PBEsol gives BaVNiAs2 in I-4m2 an average volume per atom of 20.3 Å3/atom.

r2SCAN gives cubic double perovskite Ba2CaMoO6 a highest ν_NQR(O) of 0.100 MHz.

PBE0 gives Sr replacing Hf paired with Sr replacing Hf in HZO in Pc, #7 (an ordered alloy) (remark: the host may rearrange around Sr_Hf–Sr_Hf(0)) an E(−2/0) - E_VBM of 1.79 eV.

PBEsol predicts that CdZnTe2 in R3m (+4.5% shear strain between [1-100] and [0001]) has a frequency of the lowest Γ-point optical mode (negative values denote imaginary frequencies) of 32.10 cm⁻¹.

r2SCAN predicts that PtCrGeO6 in P4_2nm, #102 has a VB effective density of states at 300 K of 8.6e+19 cm⁻³, a VB1–VB2 splitting in the spin channel of the VBM of 0.00 eV and an absolute energy difference between the majority- and minority-spin VBMs of 0.42 eV.

r²SCAN with HSE06 band edges gives Ru on Al's site in Ru3Al2Si3 in P-1 (site 2i at 0.05 0.64 0.27) a zero-phonon energy for electron capture at a centre of charge -1 of 0.43 eV, a relaxation energy for electron capture in charge state -1 of 0.27 eV, a ⟨ħω⟩ (e⁻ capture, initial q = -1) of 21 meV and a classical NMP barrier (e⁻ capture, initial charge state -1) of 0.02 eV.

r²SCAN+rVV10 predicts that SiO2–La2O3–Al2O3 glass (80.2 mol% SiO2, 11.4 mol% La2O3, 8.4 mol% Al2O3) (remark: a learned potential made the glass) has an average Al Born effective charge Z* of 2.74 e, an average La Born effective charge Z* of 3.82 e, an average O Born effective charge Z* of -1.78 e and an average Si Born effective charge Z* of 3.23 e.

r2SCAN predicts that dissakisite CaLaMgAl2Si3O12(OH) has an average on-site force constant of Ca of 125 N/m, an average on-site force constant of La of 181 N/m, an average on-site force constant of Mg of 173 N/m, an average on-site force constant of Al of 337 N/m, an average on-site force constant of H of 244 N/m and an average on-site force constant of Si of 745 N/m.